compound	symmetry	system	method	result
ZnAlPTe	R3m	-	DFT (PBEsol)	lowest optical phonon at the zone centre (negative if imaginary) 66.06 cm⁻¹
La2Sc3P4As	Imm2	-	CHGNet 0.3.0 (machine-learned potential)	lowest optical phonon at the zone centre (negative if imaginary) 40.23 cm⁻¹
Zn2SnGeAs4	I-4	-	PET-OMat-S (machine-learned potential)	lowest optical phonon at the zone centre (negative if imaginary) 62.73 cm⁻¹; mean lattice thermal conductivity at 300 K 11.34 W/(m K); lattice thermal conductivity across the c axis at 300 K 11.34 W/(m K); lattice thermal conductivity along the c axis at 300 K 11.32 W/(m K); mean lattice thermal conductivity at 300 K with a single isotope of each element 11.59 W/(m K)
alpha-NiS	P63/mmc	-	HSEsol	lowest optical phonon at the zone centre (negative if imaginary) 120.1 cm⁻¹
AlPdGa	P-6m2	-	DFT (r2SCAN)	lowest optical phonon at the zone centre (negative if imaginary) 44.56 cm⁻¹
Cd4S2SeTe	I-4	-	DFT (r2SCAN)	lowest optical phonon at the zone centre (negative if imaginary) 43.67 cm⁻¹; mean lattice thermal conductivity at 300 K 5.140 W/(m K); lattice thermal conductivity across the c axis at 300 K 5.087 W/(m K); lattice thermal conductivity along the c axis at 300 K 5.246 W/(m K); mean lattice thermal conductivity at 300 K with a single isotope of each element 5.225 W/(m K)
YNi2Al3	P6/mmm	-	MACE-MPA-0 (machine-learned potential)	lowest optical phonon at the zone centre (negative if imaginary) 130.3 cm⁻¹
MgO2	Pa-3	+1.5% uniaxial strain along [001]	MACE-MPA-0 (machine-learned potential)	lowest optical phonon at the zone centre (negative if imaginary) 179.2 cm⁻¹